{"formula": "rhombohedral ZnGeN2", "sg": "R-3m, #166", "case": "-0.5% equibiaxial strain in (0001)", "xc": "MACE-MPA-0 (machine-learned potential)", "energy relative to the unstrained cell [meV/atom]": 0.711, "mean in-plane stress, positive in tension [GPa]": -2.274}
{"formula": "AsSbSeTe2", "case": "free-standing 2D crystal, in-plane εxx = εyy = +6%", "xc": "MACE-MPA-0 (machine-learned potential)", "energy relative to the unstrained cell [meV/atom]": 44.43, "mean in-plane stress, positive in tension [N/m]": 3.611}
{"formula": "AlAs", "case": "uniaxial strain ∥ [001]: +1%", "xc": "GFN1-xTB (tight binding)", "energy relative to the unstrained cell [meV/atom]": 0.310, "uniaxial stress, positive in tension [GPa]": 0.486}
{"formula": "Pd", "case": "uniaxial strain ∥ [001]: -1.2%", "xc": "PET-OMat-S (machine-learned potential)", "energy relative to the unstrained cell [meV/atom]": 0.297, "uniaxial stress, positive in tension [GPa]": -0.505}
{"formula": "NaCl-type TbAs", "case": "+1% [110] uniaxial strain, lateral dimensions fixed", "xc": "MACE-MPA-0 (machine-learned potential)", "energy relative to the unstrained cell [meV/atom]": 1.070, "uniaxial stress, positive in tension [GPa]": 1.355}
{"formula": "wurtzite AlN", "sg": "P63mc", "case": "-1% biaxial strain in the (0001) plane", "xc": "MEAM (force field)", "energy relative to the unstrained cell [meV/atom]": 2.386, "mean in-plane stress, positive in tension [GPa]": -3.731}
{"formula": "Al8P3As5", "sg": "Pm", "case": "-3.6% uniaxial strain along [001]", "xc": "GFN1-xTB (tight binding)", "energy relative to the unstrained cell [meV/atom]": 9.159, "uniaxial stress, positive in tension [GPa]": -3.764}
{"formula": "BaCu2S2", "sg": "I4/mmm", "case": "+3% biaxial strain in the (001) plane", "xc": "DFT (PBEsol)", "energy relative to the unstrained cell [meV/atom]": 10.72}
{"formula": "rhombohedral Cu6Hg3As4S12", "sg": "R3, #146", "case": "+1.5% [0001] uniaxial strain, lateral dimensions fixed", "xc": "DFT (PBE)", "energy relative to the unstrained cell [meV/atom]": 1.212, "uniaxial stress, positive in tension [GPa]": 1.349}
{"formula": "L12 Ni3Si", "case": "uniaxial strain ∥ [111]: +0.8%", "xc": "PET-MAD-S 1.6 (machine-learned potential)", "energy relative to the unstrained cell [meV/atom]": 0.702, "uniaxial stress, positive in tension [GPa]": 2.715}
{"formula": "InP", "case": "uniaxial strain ∥ [001]: -1.5%", "xc": "rev-vdW-DF2", "energy relative to the unstrained cell [meV/atom]": 0.953, "uniaxial stress, positive in tension [GPa]": -0.758}
{"formula": "MgO", "case": "+2% equibiaxial strain in (111)", "xc": "PBE+D3(BJ)", "energy relative to the unstrained cell [meV/atom]": 8.701, "mean in-plane stress, positive in tension [GPa]": 7.261}
{"formula": "B11 ZrAg", "sg": "P4/nmm", "case": "+2.4% uniaxial strain along [110]", "xc": "PET-MAD-S 1.6 (machine-learned potential)", "energy relative to the unstrained cell [meV/atom]": 4.568, "uniaxial stress, positive in tension [GPa]": 3.086}
{"formula": "ferroelectric LiNbO3", "case": "-1.5% equibiaxial strain in (0001)", "xc": "PET-MAD-S 1.6 (machine-learned potential)", "energy relative to the unstrained cell [meV/atom]": 3.017, "mean in-plane stress, positive in tension [GPa]": -3.251}
{"formula": "zinc-blende CdTe", "sg": "F-43m", "case": "+2.4% uniaxial strain along [110]", "xc": "bond-order (force field)", "energy relative to the unstrained cell [meV/atom]": 2.592, "uniaxial stress, positive in tension [GPa]": 1.007}
{"formula": "GaAs", "case": "uniaxial strain ∥ [001]: -1.5%", "xc": "DFT (PBE)", "energy relative to the unstrained cell [meV/atom]": 1.247, "uniaxial stress, positive in tension [GPa]": -1.101, "hole mass (harmonic mean over directions) [m_e]": 0.057, "experiment": "unstrained GaAs (F-43m): hole mass 0.45 m_e (valence band mass)"}
{"formula": "YScGaN3", "sg": "P3m1", "case": "-2.25% biaxial strain in the (0001) plane", "xc": "PET-MAD-S 1.6 (machine-learned potential)", "energy relative to the unstrained cell [meV/atom]": 17.19, "mean in-plane stress, positive in tension [GPa]": -10.86}
{"formula": "trigonal SiC", "sg": "P3m1, #156", "case": "uniaxial strain ∥ [1-100]: +2%", "xc": "PET-OMAD-S (machine-learned potential)", "energy relative to the unstrained cell [meV/atom]": 5.676, "uniaxial stress, positive in tension [GPa]": 8.275}
{"formula": "rhombohedral GeTe", "case": "+0.75% equibiaxial strain in (0001)", "xc": "rSCAN", "energy relative to the unstrained cell [meV/atom]": 0.841, "mean in-plane stress, positive in tension [GPa]": 0.683}
{"formula": "zinc-blende BP", "case": "-3% equibiaxial strain in (111)", "xc": "PET-MAD-S 1.6 (machine-learned potential)", "energy relative to the unstrained cell [meV/atom]": 31.64, "mean in-plane stress, positive in tension [GPa]": -15.33}
{"formula": "trigonal MgCd2Te3", "sg": "P3m1, #156", "case": "uniaxial strain ∥ [11-20]: +2.4%", "xc": "MACE-MPA-0 (machine-learned potential)", "energy relative to the unstrained cell [meV/atom]": 2.050, "uniaxial stress, positive in tension [GPa]": 0.758}
{"formula": "trigonal InGaP2", "sg": "P3m1, #156", "case": "uniaxial strain ∥ [11-20]: +1%", "xc": "PET-OMat-S (machine-learned potential)", "energy relative to the unstrained cell [meV/atom]": 0.678, "uniaxial stress, positive in tension [GPa]": 0.931}
{"formula": "graphite (C)", "sg": "P63/mmc, #194", "case": "+1.5% equibiaxial strain in (0001)", "xc": "r²SCAN+rVV10", "energy relative to the unstrained cell [meV/atom]": 14.58, "mean in-plane stress, positive in tension [GPa]": 18.03}
{"formula": "hcp Ag", "case": "+0.5% equibiaxial strain in (0001)", "xc": "GFN1-xTB (tight binding)", "energy relative to the unstrained cell [meV/atom]": 0.353, "mean in-plane stress, positive in tension [GPa]": 0.641}
{"formula": "Li3Sb", "sg": "Fm-3m", "case": "-2.25% uniaxial strain along [111]", "xc": "DFT (r2SCAN)", "energy relative to the unstrained cell [meV/atom]": 4.020, "uniaxial stress, positive in tension [GPa]": -2.605}
{"formula": "antifluorite Na2Se", "case": "-1% equibiaxial strain in (110)", "xc": "DFT (LDA)", "energy relative to the unstrained cell [meV/atom]": 0.841, "mean in-plane stress, positive in tension [GPa]": -0.554}
{"formula": "diamond cubic Sn", "case": "-0.8% equibiaxial strain in (110)", "xc": "GFN1-xTB (tight binding)", "energy relative to the unstrained cell [meV/atom]": 1.331, "mean in-plane stress, positive in tension [GPa]": -0.758}
{"formula": "Ga2PAs", "sg": "Pmc21", "case": "+3.6% uniaxial strain along [010]", "xc": "MACE-MPA-0 (machine-learned potential)", "energy relative to the unstrained cell [meV/atom]": 8.984, "uniaxial stress, positive in tension [GPa]": 3.550}
{"formula": "trigonal NaTi2O3", "sg": "P-3m1, #164", "case": "uniaxial strain ∥ [11-20]: -1.2%", "xc": "MACE-MPA-0 (machine-learned potential)", "energy relative to the unstrained cell [meV/atom]": 0.628, "uniaxial stress, positive in tension [GPa]": -1.571}
{"formula": "hexagonal MoP", "case": "+1.5% equibiaxial strain in (10-10)", "xc": "PET-OMat-S (machine-learned potential)", "energy relative to the unstrained cell [meV/atom]": 9.193, "mean in-plane stress, positive in tension [GPa]": 6.727}
{"formula": "zinc-blende AlP", "sg": "F-43m", "case": "+2% uniaxial strain along [111], other dimensions held", "xc": "DFT (PBEsol)", "energy relative to the unstrained cell [meV/atom]": 4.073, "uniaxial stress, positive in tension [GPa]": 3.223}
{"formula": "GaN", "case": "-2.25% equibiaxial strain in (0001)", "xc": "AM05", "energy relative to the unstrained cell [meV/atom]": 16.33, "mean in-plane stress, positive in tension [GPa]": -10.43}